Calculations on non-crystalline As$_{0.35}$Sb$_{0.17}$Te$_{0.48}$ with r2SCAN+D3 (remark: a learned potential made the glass) yield a formation energy of 0.071 eV/atom. Calculations on amorphous Si48Al43Sc9 oxide with DFT-r2SCAN (remark: a learned potential made the glass) yield a formation energy of -3.042 eV/atom.